Computed values

| formula | space group | system | method | result |
|---|---|---|---|---|
| Au₃Cu | I4/mmm | under biaxial strain of -2.4% in the (100) plane | DFT (PBEsol) | lowest optical-branch frequency at the BZ center (negative for an imaginary mode) 89.13 cm^-1 |
| ordered Mg₀.₅Hg₀.₅S | P-4m2 | [100] axis strained by -3%, remaining dimensions unchanged | DFT (PBEsol) | lowest optical-branch frequency at the BZ center (negative for an imaginary mode) 42.64 cm^-1 |
| γ-Li₃PO₄ | - | under biaxial strain of +2% in the (010) plane | PET-OMAD-S (machine-learned potential) | lowest optical-branch frequency at the BZ center (negative for an imaginary mode) 82.03 cm^-1 |
| Hg₅ZnS₂Te₄ | P3m1 | in the unit cell of Cd₅ZnS₂Te₄ | DFT (PBEsol) | lowest optical-branch frequency at the BZ center (negative for an imaginary mode) 12.63 cm^-1 |
| Sc2YAl2N5 | R3m | -1.5% biaxial strain in the (0001) plane | HISS | lowest optical-branch frequency at the BZ center (negative for an imaginary mode) 121.1 cm^-1 |
| ordered Hg₀.₂₅Zn₀.₇₅S₀.₅Te₀.₅ | R3m | - | DFT (PBEsol) | lowest optical-branch frequency at the BZ center (negative for an imaginary mode) 18.88 cm^-1 |
| Mg₂YCo₂ | I4/mmm | - | HSE06 hybrid DFT | lowest optical-branch frequency at the BZ center (negative for an imaginary mode) 107.4 cm^-1 |
| NbSi₂ | Cmcm | - | PET-OMat-S (machine-learned potential) | lowest optical-branch frequency at the BZ center (negative for an imaginary mode) 95.78 cm^-1 |
| MgLu₂GeO₆ | R3 | - | DFT (PBEsol) | lowest optical-branch frequency at the BZ center (negative for an imaginary mode) 122.9 cm^-1; mean electronic dielectric constant ε_∞ 4.185; zero-frequency electronic refractive index (directional average) 2.046; n_e − n_o -0.045 |
| BeCu₂SnTe₄ | I-4 | [100] axis strained by -2.4%, remaining dimensions unchanged | r2SCAN meta-GGA | lowest optical-branch frequency at the BZ center (negative for an imaginary mode) 57.86 cm^-1 |
| TiMnSn₂O₈ | Immm | - | DFT (PBEsol) | lowest optical-branch frequency at the BZ center (negative for an imaginary mode) 91.55 cm^-1 |
| GaSiSb | P-3m1 | - | DFT (PBEsol) | lowest optical-branch frequency at the BZ center (negative for an imaginary mode) 39.93 cm^-1 |
| Sr₂InTaO₆ | Fm-3m | in the unit cell of Sr₂FeTaO₆ | PET-OMat-S (machine-learned potential) | lowest optical-branch frequency at the BZ center (negative for an imaginary mode) -211.1 cm^-1 |
| BaTl2Se4 | Cccm | - | DFT (PBEsol) | lowest optical-branch frequency at the BZ center (negative for an imaginary mode) 25.47 cm^-1 |
| GaNbO₄ | C2/m | under biaxial strain of +4.5% in the (010) plane | HSE06 hybrid DFT | lowest optical-branch frequency at the BZ center (negative for an imaginary mode) 97.42 cm^-1 |
| BaAg₂Te₂ | P-3m1 | - | PET-OMat-S (machine-learned potential) | lowest optical-branch frequency at the BZ center (negative for an imaginary mode) 31.41 cm^-1 |
| Sc₃ZrCu₂ | P4/mmm | under biaxial strain of -1.2% in the (001) plane | DFT (PBEsol) | lowest optical-branch frequency at the BZ center (negative for an imaginary mode) 93.80 cm^-1 |
| ordered In₁.₅Al₀.₅NSb | Pmm2 | - | r2SCAN meta-GGA | lowest optical-branch frequency at the BZ center (negative for an imaginary mode) 23.44 cm^-1 |
| Li₂ZrCl₆ | R-3 | - | rVV10 | lowest optical-branch frequency at the BZ center (negative for an imaginary mode) 87.08 cm^-1 |
| RbAuICl | R3m | - | DFT (PBEsol) | lowest optical-branch frequency at the BZ center (negative for an imaginary mode) 46.88 cm^-1; mean electronic dielectric constant ε_∞ 2.559; zero-frequency electronic refractive index (directional average) 1.600; n_e − n_o 0.292 |
| zinc blende Si₀.₅Ge₀.₅ | - | [110] axis strained uniaxially by +2.25% | r2SCAN meta-GGA | lowest optical-branch frequency at the BZ center (negative for an imaginary mode) 403.9 cm^-1 |
| FePd₂Cu | P4/mmm | [001] axis strained uniaxially by -1.5% | DFT (PBEsol) | lowest optical-branch frequency at the BZ center (negative for an imaginary mode) 113.5 cm^-1 |
| ordered Cu₂Si₀.₅Ge₀.₅Te₃ | Cm | - | r2SCAN meta-GGA | lowest optical-branch frequency at the BZ center (negative for an imaginary mode) 43.17 cm^-1 |
| Pb2SSe | I41/amd | - | SevenNet-l3i5 (machine-learned potential) | lowest optical-branch frequency at the BZ center (negative for an imaginary mode) -30.01 cm^-1 |
| Nb2WMo | Fm-3m | - | HSE06 hybrid DFT | lowest optical-branch frequency at the BZ center (negative for an imaginary mode) 183.5 cm^-1 |
| Co₃Si | Fm-3m | - | r2SCAN meta-GGA | lowest optical-branch frequency at the BZ center (negative for an imaginary mode) 261.7 cm^-1 |
| ordered W₀.₅Mo₀.₅O₃ | R3m | at p = 4 GPa | revPBE0 | lowest optical-branch frequency at the BZ center (negative for an imaginary mode) -63.68 cm^-1 |
| D019 Fe3Sn | P63/mmc | +1.2% biaxial strain in the (0001) plane | MACE-MPA-0 (machine-learned potential) | lowest optical-branch frequency at the BZ center (negative for an imaginary mode) 67.76 cm^-1 |
| Cs₄HgP₂ | R-3m | - | PBEsol+D3(BJ) | lowest optical-branch frequency at the BZ center (negative for an imaginary mode) 33.70 cm^-1 |
| MnZrO₃ | R-3 | - | DFT (PBEsol) | lowest optical-branch frequency at the BZ center (negative for an imaginary mode) 138.3 cm^-1 |
| ordered KAl₀.₅In₀.₅O₂ | P2/m | - | MACE-MPA-0+D3(BJ) (machine-learned potential) | lowest optical-branch frequency at the BZ center (negative for an imaginary mode) 108.3 cm^-1 |
| CHP₅O₃ | Cc | - | rVV10 | lowest optical-branch frequency at the BZ center (negative for an imaginary mode) 66.32 cm^-1 |